{"compound": "Ti₆PdSb", "space_group": "No. 200", "method": "linear response in PBEsol", "dimensionless e-ph coupling constant": 0.52}
{"compound": "rock-salt SrS", "space_group": "Fm-3m", "system": "(110) surface, 12.9 Å film", "method": "PBE0@PBE", "calculated band gap [eV]": 3.85, "observed": "bulk SrS (Fm-3m): band gap = 4.1 eV (298 K)"}
{"compound": "RbInO₂", "space_group": "No. 166", "method": "r²SCAN+rVV10", "mass density [g/cm³]": 6.30, "decomposition energy (negative if stable) [meV per atom]": -72, "atomization energy per atom [eV/atom]": 4.11}
{"compound": "CaHgO₂", "space_group": "No. 166", "system": "(011̄2) facet", "method": "r²SCAN+rVV10", "surface semilocal IP [eV]": 5.57, "surface semilocal EA [eV]": 2.76}